[r²SCAN] Sr8Rh5 (space group #221): unscreened plasma energy of free electrons = 3.47 eV, lowest plasmon = 9.22 eV, plasmonic quality −ε1/ε2 at 633 nm = 0.45, sunlight absorbed by an opaque piece = 48 %, daylight through a 10 nm film = 42 %, mean interband ε2 from 800 to 2500 nm = 18